Formula; Space group; Case; Theory; Remark; Result
Bi12O20Si; I23, no. 197; O vacancy defect (Vac_O), site 8c at 0.41 0.41 0.41, in the growth that favours it most; r²SCAN with HSE06 band edges; -; "charge-state +2 formation energy (EF at the VB maximum) -3.27 eV; charge-state 0 formation energy (EF at the VB maximum) 3.28 eV"
As4Ga4SZn; R3m, no. 160; Eu at the Zn position (Eu_Zn), in the growth that favours it most; r²SCAN with HSE06 band edges; -; charge-state 0 formation energy (EF at the VB maximum) 1.27 eV
wurtzite-stannite Cu2HgS4Si; -; Cu vacancy defect (Vac_Cu), in the growth that favours it most; r²SCAN with HSE06 band edges; -; "charge-state 0 formation energy (EF at the VB maximum) 0.84 eV; charge-state -1 formation energy (EF at the VB maximum) 0.91 eV"
WO2Cl2; Pmc21; N on O's site, site 2a at 0 0.49 0.48, in equilibrium with the phases into which the crystal would decompose; r²SCAN+rVV10 with HSE06 band edges; -; "charge-state +1 formation energy (EF at the VB maximum) 1.57 eV; charge-state 0 formation energy (EF at the VB maximum) 3.03 eV; charge-state -1 formation energy (EF at the VB maximum) 4.57 eV"
Cu2In2S3Se; C2, no. 5; Mg at the In position (Mg_In), in the growth that favours it most; r²SCAN with HSE06 band edges; -; "charge-state 0 formation energy (EF at the VB maximum) 0.87 eV; charge-state -1 formation energy (EF at the VB maximum) 0.92 eV"
As2MgSr2; Cmc21, no. 36; Pm at the Sr position (Pm_Sr), site 4a at 0 0.04 0, in the growth that favours it most; r²SCAN+rVV10 with HSE06 band edges; -; "charge-state +1 formation energy (EF at the VB maximum) -0.74 eV; charge-state 0 formation energy (EF at the VB maximum) 1.08 eV"
GeAs2-type P2Si; -; Ge at the P position (Ge_P), site 4h at 0.11 0.61 0.5, in the growth that favours it most; r²SCAN+rVV10 with HSE06 band edges; further charges may be stable; "charge-state 0 formation energy (EF at the VB maximum) 0.80 eV; charge-state -1 formation energy (EF at the VB maximum) 1.71 eV"
double perovskite La2MgO6Ti; -; H in an interstitial position (H_i), in the growth that favours it most; r²SCAN with HSE06 band edges; further charges may be stable; "charge-state +1 formation energy (EF at the VB maximum) -1.52 eV; charge-state -1 formation energy (EF at the VB maximum) 6.58 eV"
stannite Cu2ZnGeSe4; I-42m; Zn vacancy, in the growth that favours it most; r²SCAN with HSE06 band edges; further charges may be stable; "charge-state 0 formation energy (EF at the VB maximum) 1.44 eV; charge-state -1 formation energy (EF at the VB maximum) 1.46 eV; charge-state -2 formation energy (EF at the VB maximum) 1.68 eV"
CaO2; C2/c, no. 15; C at the O position (C_O), in equilibrium with the phases into which the crystal would decompose; r²SCAN with HSE06 band edges; further charges may be stable; "charge-state +2 formation energy (EF at the VB maximum) 4.12 eV; charge-state +1 formation energy (EF at the VB maximum) 5.33 eV; charge-state 0 formation energy (EF at the VB maximum) 6.13 eV"
Rh2O3(II)-type Ga2O3; -; S at the O position (S_O), site 8d at 0.15 0.39 0.4, in the growth that favours it most; r²SCAN with HSE06 band edges; further charges may be stable; "charge-state +4 formation energy (EF at the VB maximum) -3.92 eV; charge-state 0 formation energy (EF at the VB maximum) 2.66 eV"
trigonal O2SY2; -; native S interstitial (S_i), in the growth that favours it most; r²SCAN with HSE06 band edges; further charges may be stable; charge-state 0 formation energy (EF at the VB maximum) 3.44 eV
HO4RbS; Pc, no. 7; H vacancy defect (Vac_H), site 2a at 0.0 0.43 0.3, in the growth that favours it most; r²SCAN with HSE06 band edges; further charges may be stable; "charge-state 0 formation energy (EF at the VB maximum) 0.39 eV; charge-state -1 formation energy (EF at the VB maximum) 3.44 eV"
zircon-type AsO4Sc; I41/amd, no. 141; native Sc interstitial (Sc_i), in the growth that favours it most; r²SCAN with HSE06 band edges; -; "charge-state +3 formation energy (EF at the VB maximum) -4.67 eV; charge-state +1 formation energy (EF at the VB maximum) 1.53 eV; charge-state 0 formation energy (EF at the VB maximum) 5.99 eV; charge-state -1 formation energy (EF at the VB maximum) 10.12 eV"
marcasite-type RuP2; Pnnm; Ru vacancy, in the growth that favours it most; r²SCAN with HSE06 band edges; -; "charge-state +4 formation energy (EF at the VB maximum) 3.48 eV; charge-state +3 formation energy (EF at the VB maximum) 3.08 eV; charge-state +2 formation energy (EF at the VB maximum) 2.84 eV"
O9P2Ti2; P-1, no. 2; S at the O position (S_O), site 2i at 0.13 0.78 0.98, in the growth that favours it most; r²SCAN with HSE06 band edges; -; "charge-state +2 formation energy (EF at the VB maximum) -2.60 eV; charge-state +1 formation energy (EF at the VB maximum) -1.15 eV; charge-state 0 formation energy (EF at the VB maximum) 0.62 eV"